Calculated properties

crystal & space group & method & result \\
\hline
cerium platinum hydride CePtH & Cmcm & r2SCAN & Ce magnetic moment 0.76 μB; Pt magnetic moment -0.04 μB \\
Ba3P14 & P21/c & derived from AMSET without the carriers' screening of phonons (r2SCAN's bands fitted to HSE06's, with spin-orbit coupling), and from the phonons' Boltzmann equation (r2SCAN) & maximum p-type thermoelectric figure of merit at 900 K (κ_L scaled from 300 K) 0.355 \\
C10H8As3O6Ta & C2 & r2SCAN+D3(BJ) & density ρ 2.793 g/cc; mean distance to the closest neighbouring atom 1.298 Å; cell length b 14.65 Å; c 6.529 Å; β (conventional cell) 128.9 degrees; mean bond length between the Ta site and its 2 nearest neighbours 1.770 Å \\
MnICl3 & P21/c & r2SCAN+U+rVV10 & ħω_p 0.66 eV; Fermi velocity v_F (rms) 1.37 ×10⁵ m/s; product of resistivity and mean free path 170 ×10⁻¹⁶ Ω m²; plasma frequency along the direction where it is lowest 0.37 eV; largest principal plasma frequency 0.90 eV; best-axis ρλ 93.8 ×10⁻¹⁶ Ω m² \\
rubidium magnesium arsenide RbMg4As3 & P4/mmm & r2SCAN & cell volume per atom 26.1 Å³ per atom \\
strontium platinum zinc phosphide Sr2Pt7ZnP3 & I-4m2 & r2SCAN & 5d orbital population per Pt atom (occupied states) 9.0; centroid of the occupied Pt 5d PDOS (E_F = 0) -3.58 eV; 3d orbital population per Zn atom (occupied states) 10; centroid of the occupied Zn 3d PDOS (E_F = 0) -7.20 eV; 3p orbital population per P atom (occupied states) 3.8; centroid of the occupied P 3p PDOS (E_F = 0) -4.65 eV \\
GaB4P4Sb & Imm2 & PET-OMAD-S (machine-learned potential) & Voigt–Reuss–Hill shear modulus 85.53 GPa; polycrystalline Young's modulus (Hill) 210.3 GPa; Poisson's ratio (Voigt–Reuss–Hill average) 0.229; H_V (empirical estimate) 12.91 GPa; isotropic aggregate V_P 7.612 km s⁻¹; transverse wave speed c_T in a polycrystalline solid 4.512 km s⁻¹ \\
ZrGeF6 & Fm-3m & r2SCAN & energy above the hull (EAH) 119 meV per atom; E_coh per atom 5.08 eV/atom; density ρ 3.00 g/cc \\